First-principles data

Within DFT-r2SCAN, SrCu3Ti4O12 (Im-3) is found to have a unit cell volume of 409.2 Å³ and a number of atoms in the cell of 40. AuBe (Pm-3m, No. 221) was studied in PET-OMat-S (machine-learned potential), where its unit cell volume (2 atoms) equals 25.97 Å³. Within r²SCAN+rVV10, HfMnAu4 (C2/m, No. 12) is found to have a unit cell volume (Z = 2) of 209.1 Å³ and a volume per atom of 17.43 Å³. Within DFT-r2SCAN, Hg4ZnS5 (R3m) is found to have a unit cell volume (hexagonal axes) of 740.1 Å³ and a number of atoms in the cell of 30. Within r²SCAN+D3(BJ)+SOC, RbMgAuSe2 (P2/c, No. 13) is found to have a unit cell volume (Z = 2) of 274.7 Å³. Rb2As3 (Fmmm, No. 69) was studied in r²SCAN+rVV10, where its unit cell volume (Z = 8) equals 1379 Å³. Within r²SCAN+rVV10, SnTi2Te6 (C2/m) is found to have a unit cell volume (Z = 2) of 539.7 Å³. Within r²SCAN+rVV10, NaNiF4 (P21/c, No. 14) is found to have a unit cell volume of 139.3 Å³, a number of formula units Z of 2 and a volume per atom of 11.61 Å³. Hf2Pd3PtAu2 (C222, No. 21) was studied in vdW-DF2, where its unit cell volume (16 atoms) equals 294.2 Å³. AlB3N4 (Amm2, No. 38) was studied in DFT-PBE, where its unit cell volume equals 114.4 Å³ and its number of formula units Z equals 2. Hf3Ru4In (C2/m) was studied in DFT-PBEsol, where its unit cell volume equals 261.7 Å³, its number of atoms in the cell equals 16 and its volume per atom equals 16.36 Å³. Within r²SCAN+rVV10, C12H10BiI3N2 (P-1, No. 2) is found to have a unit cell volume of 832.2 Å³ and a number of atoms in the cell of 56.